Calculated properties

crystal & symmetry & case & theory & remark & result \\
\hline
Mg5MnS6 & C2/m & - & r²SCAN+rVV10 & - & largest local spin magnetic moment μ$_{spin}$ 4.495 μ_B \\
KMgPCl$_{6}$ & P312, no. 149 & +2.4% (10$\bar{1}$0) biaxial strain & r2SCAN & without LO-TO splitting & highest phonon wavenumber at q = 0 (without LO–TO splitting) 368 cm-1 \\
Eu$_{2}$MgNpO$_{6}$ & P$\bar{1}$, no. 2 & - & r2SCAN & - & spin polarization at the Fermi level -8 % \\
Mg$_{3}$MoN$_{4}$ & C2/m, no. 12 & - & r2SCAN & - & Mo 4d PDOS per atom integrated over occupied states 3.8; occupied Mo 4d band center relative to the valence band maximum -4.16 eV; N 2p PDOS per atom integrated over occupied states 4.5; occupied N 2p band center relative to the valence band maximum -2.58 eV \\
Cr$_{3}$Rh$_{2}$O$_{12}$ & Pbcn, no. 60 & - & r²SCAN+U & - & E$_{f}$ -1.43 eV/atom \\
CsKSeS & P3m1, no. 156 & - & PBEsol & - & cell volume per atom 36.5 A^3/atom \\
Ni$_{3}$Cu$_{3}$Zn$_{2}$B & P$\bar{6}$2m, no. 189 & - & r2SCAN & - & V$_{zz}$(B) -0.21 ×10²¹ V/m²; η$_{Q}$(B) 0.00; unsigned quadrupole coupling constant (QCC) of B 0.202 MHz; highest zero-field quadrupole resonance frequency of the B nuclei 0.101 MHz \\
strontium yttrium niobate (Sr$_{2}$YNbO$_{6}$) & P2$_{1}$/c, no. 14 & conduction electrons & r²SCAN + SOC & - & (PF/τ)_max (300 K) 24 ×10¹⁰ W/(m K² s); (PF/τ)_max (600 K) 52 ×10¹⁰ W/(m K² s); (PF/τ)_max (900 K) 72 ×10¹⁰ W/(m K² s) \\
NbVB2 & Amm2 & - & r2SCAN & - & total EPC strength λ 0.239; mean free path of electrons at room temperature 13.09 nm \\
LiIrPt$_{2}$ & Cmmm, no. 65 & - & r2SCAN & - & V$_{zz}$(Li) 0.13 ×10²¹ V/m²; η$_{Q}$(Li) 0.34; unsigned quadrupole coupling constant (QCC) of Li 0.121 MHz; highest zero-field quadrupole resonance frequency of the Li nuclei 0.062 MHz \\
Sc$_{5}$Sn$_{3}$Si(0001) surface & P6$_{3}$/mcm, no. 193 & terminated by half a plane of Sc$_{2}$Si over Sc$_{3}$Sn$_{3}$ & r2SCAN & - & specific surface energy 1.17 J/m^2 \\
calcium selenite (CaSeO$_{3}$) & P2$_{1}$/m, no. 11 & - & r2SCAN & - & distance between the nearest selenium and oxygen atoms 1.69 angstrom; distance between the nearest calcium and oxygen atoms 2.48 angstrom \\
NdSm$_{2}$Tb$_{5}$ & Pbam, no. 55 & - & r2SCAN & - & ω$_{p}$ 3.82 eV; rms band velocity at the Fermi level 3.82 ×10⁵ m/s; bulk resistivity × electron mean free path 13.5 ×10⁻¹⁶ Ω m²; minimum plasma energy ħω_p 3.55 eV; highest plasma frequency ω$_{p}$ in any direction 4.27 eV; resistivity scaling figure of merit ρλ for the best axis 10.5 ×10⁻¹⁶ Ω m² \\
LaGaAl$_{2}$ & Amm2, no. 38 & - & r2SCAN & - & E$_{f}$ -0.55 eV/atom \\
CaLaO2(O2) & Cm & - & r²SCAN shifted to the HSE06 gap & - & refractive index at 589 nm in a direction 40° from the a axis 2.71; refractive index along the b axis at 589 nm 2.83; refractive index at 589 nm at 31° to the c axis 2.95 \\
Fe$_{3}$Hf electrode on a-Al$_{2}$O$_{3}$ & - & - & r2SCAN & a learned potential made the glass; this method failed a lab check: effective work function on HfO₂ & effective work function 3.911 eV \\
Ca$_{4}$MgTe$_{5}$ & Immm, no. 71 & +2% (001) biaxial strain & PET-OMat-S (machine-learned potential) & - & strain energy 5.738 meV/atom; average in-plane normal stress (+ tensile, − compressive) 1.419 GPa \\
Mg$_{2}$TaN$_{3}$ & C2/m, no. 12 & - & r2SCAN & - & m$_{h}$* (harmonic average over directions) 0.518 mₑ \\
TlCoGaF$_{6}$ & C2, no. 5 & - & r²SCAN+U & - & effective DOS N$_{v}$ (T = 300 K) 1.9e+21 cm^-3; ΔE to next VB (same spin) 0.04 eV; energy spacing ΔE between the α- and β-spin valence-band tops 0.51 eV \\
SrAg$_{2}$Au & R3m, no. 160 & - & r2SCAN & - & L* (CIELAB colour) 84; CIELAB a* -1; CIELAB yellow-blue coordinate b* 7; C* (CIELAB color) 7 \\
W$_{2}$ZnO$_{4}$ & Fd$\bar{3}$m, no. 227 & -0.75% (111) biaxial strain & PBEsol & - & lowest optical-branch frequency at the BZ center (negative for an imaginary mode) -347.3 cm-1 \\
Na$_{3}$Tm$_{3}$ZrS$_{8}$ & R$\bar{3}$m, no. 166 & - & r2SCAN & 4f levels left out & formation energy relative to the convex hull 0.0 meV/atom; volumetric mass density 4.44 g cm⁻³ \\
Sc$_{3}$PtAl$_{3}$Ge$_{2}$ & P$\bar{6}$2m, no. 189 & - & r2SCAN & - & N(E$_{F}$) 0.44 per eV per atom \\
Ba$_{2}$PtCu & R3m, no. 160 & - & Eliashberg theory (on r²SCAN's linear response, with PBEsol's spin-orbit correction) & - & Sommerfeld constant from r2SCAN with any spin-orbit coupling correction included 11.93 mJ/(mol K²); superconducting transition temperature from anisotropic Eliashberg theory in r2SCAN, including any correction for spin-orbit coupling 0.0 K; λ$_{ep}$ 0.33; isotropic Eliashberg T$_{c}$ 0.0 K; λ⟨ω²⟩ (r2SCAN, with any SOC correction) 33 meV²; r2SCAN logarithmically averaged phonon energy ħω_log, with the spin-orbit coupling correction if any 7.9 meV \\
Hf$_{2}$Ga$_{3}$–AlGaN$_{2}$(10$\bar{1}$0) interface & - & - & r²SCAN with HSE06 band edges & this method failed its lab check & E$_{c}$ − E$_{F}$ at the interface 1.62 eV; E$_{F}$ − E$_{v}$ at the interface 2.56 eV \\
SrIrIn & Pnma, no. 62 & - & r2SCAN & - & ρλ along the worst axis 26.4 ×10⁻¹⁶ Ω m² \\
YRu3B2 & P6/mmm & - & r2SCAN & - & position of the reflectivity dip 520 nm; reflectivity at the dip 42 % \\
Li$_{2}$PtAl$_{2}$ & R$\bar{3}$m, no. 166 & - & r2SCAN & - & unscreened free-electron (Drude) plasma energy 6.86 eV; smallest eigenvalue of the unscreened plasma frequency tensor 5.43 eV; lowest plasmon excitation energy 2.94 eV; width of the transparent region above the plasmon frequency 0.00 eV; −ε$_{1}$/ε$_{2}$ at 633 nm 1.2; solar absorptivity of the opaque material 34 % \\
Rb7Au5O2 & Immm & (001) surface, ending in Au over 2 Rb & r2SCAN & - & calculated surface band gap 0.83 eV \\
Y$_{6}$RhIr$_{5}$ & Cmmm, no. 65 & - & r2SCAN & - & Fermi-level density of states g(E$_{F}$) in the presence of SOC 0.28 per eV per atom; spin-orbit-corrected cohesive energy E$_{coh}$ 5.99 eV/atom \\
IrAsTe$_{4}$ & P2/m, no. 10 & - & r²SCAN+rVV10 & - & real part of the relative permittivity at 633 nm 9.7; imaginary part of the dielectric constant at a wavelength of 633 nm 30 \\
LaNiAl$_{4}$ & Cmcm, no. 63 & - & r2SCAN & - & unsigned quadrupole coupling constant (QCC) of Ni 5.31 MHz; highest zero-field quadrupole resonance frequency of the Ni nuclei 2.92 MHz \\